Simulation summary

compound  symmetry  functional  remark  LO phonon at Γ [cm⁻¹]
normal spinel magnesium aluminium oxide  -  B3LYP  the highest of several  849
neodymium orthovanadate (NdVO4)  I41/amd, no. 141  HSE06  the highest of several in any direction  977